DFT results

## NiBi2 [Pbcm]
r2SCAN+rVV10 results
volume of the conventional unit cell: 287.8 Å³
number of formula units Z: 4
volume per atom: 23.98 Å³

## Hf3Ta2WN6 [P3m1]
DFT (r2SCAN) results
volume of the conventional unit cell: 131.4 Å³
number of formula units Z: 1

## Zr3Ta3Ir2 [R32]
MACE-MPA-0 (machine-learned potential) results
volume of the conventional unit cell (hexagonal axes): 443.5 Å³
number of formula units Z: 3

## Mg3Sb2P4 [P-43m]
MACE-MPA-0 (machine-learned potential) results
volume of the conventional unit cell: 229.9 Å³
number of formula units Z: 1

## Sc2RuCo [P4/mmm]
AM05 results
volume of the conventional unit cell (Z = 1): 60.95 Å³

## RbNa2SbO4 [I-42m]
r2SCAN+D3(BJ)-ATM results
volume of the conventional unit cell (16 atoms): 266.6 Å³

## Ga2TeSe [P-6m2]
BLYP+D3(BJ) results
remark: doubtful: it relaxed to a cell whose proportions differ from the given one's by over 8%
volume of the conventional unit cell: 216.7 Å³
number of formula units Z: 2
volume per atom: 27.08 Å³

## LiBaIrH6 [P3m1]
DFT (PBEsol) results
volume of the conventional unit cell: 104.0 Å³
number of atoms in the cell: 9

## LaB2C4 [Pm]
DFT (r2SCAN) results
volume of the conventional unit cell: 79.94 Å³
number of formula units Z: 1
volume per atom: 11.42 Å³

## double perovskite Sr2AlTaO6 [Fm-3m]
DFT (r2SCAN) results
volume of the conventional unit cell (Z = 4): 472.4 Å³

## MgV4S8 [F-43m]
DFT (r2SCAN) results
volume of the conventional unit cell (Z = 4): 961.0 Å³

## Sc3Y2N5 [I4/mmm]
DFT (r2SCAN) results
volume of the conventional unit cell (Z = 2): 257.0 Å³
volume per atom: 12.85 Å³

## Na2LiTeF [P4/mmm]
HSE06+D3 results
volume of the conventional unit cell: 86.60 Å³
number of atoms in the cell: 5
volume per atom: 17.32 Å³

## YNbSe4 [P-6m2]
PBE+D3(BJ) results
volume of the conventional unit cell: 143.2 Å³
number of formula units Z: 1

## Pt2Pd3 [Immm]
EAM (force field) results
volume of the conventional unit cell: 146.8 Å³
number of formula units Z: 2

## Mg2YCAs [P4mm]
SCAN results
volume of the conventional unit cell (5 atoms): 93.04 Å³

## SrPd2P2 [P4/mmm]
HSE03+SOC results
volume of the conventional unit cell (Z = 1): 89.04 Å³

## Mg4Ni3O5(OH)2F2 [P3m1]
r2SCAN+U results
volume of the conventional unit cell: 343.8 Å³
number of formula units Z: 2

## lithium iron(III) oxide (LiFeO2) [C2/m]
r2SCAN+U results
volume of the conventional unit cell: 142.1 Å³
number of formula units Z: 4
volume per atom: 8.880 Å³

## CuH [P63mc]
optB86b-vdW results
volume of the conventional unit cell (Z = 2): 31.96 Å³

## SrCa3Te3S [Amm2]
DFT (PBEsol) results
volume of the conventional unit cell: 480.3 Å³
number of formula units Z: 2

## In2AlPAs2 [P3m1]
MACE-MPA-0 (machine-learned potential) results
volume of the conventional unit cell: 158.2 Å³
number of formula units Z: 1

## Al2B3N5 [I-4m2]
DFT (PBEsol) results
volume of the conventional unit cell: 151.0 Å³
number of formula units Z: 2
volume per atom: 7.551 Å³

## marcasite-type ruthenium diarsenide
PET-OMat-S+D3(BJ) (machine-learned potential) results
volume of the conventional unit cell (Z = 2): 99.82 Å³
volume per atom: 16.64 Å³